Calculations on LiBiTe2 (R-3m) with DFT-HSE06 yield a magnetic moment of 0.00 μB/formula unit.

With DFT-PBEsol, we obtain for RuCo (R-3m) (remark: doubtful; another spin order may be lower) a magnetic moment of 1.05 μB/formula unit.

Calculations on D03 Fe3Co with DFT-HSE06 yield a magnetic moment of 9.94 μB/formula unit.

With DFT-HSE06, we obtain for CaCo7O12 (Im-3) (remark: not the ground state) a magnetic moment of 7.0 μB/formula unit.

With DFT-r2SCAN, we obtain for Sr3O2(O2) (Cm) a magnetic moment of 0.00 μB/formula unit.

With DFT-PBEsol, we obtain for Nb2RuIrAu2 (P2/m) a magnetic moment of 0.00 μB/formula unit.

With DFT-r2SCAN, we obtain for Ni2V2TeSeBr4 (P3m1) a magnetic moment of 0.00 μB/formula unit.

Calculations on Ni7Cu6AlGe2 (Pmmm) with DFT-r2SCAN yield a magnetic moment of 0.00 μB/formula unit.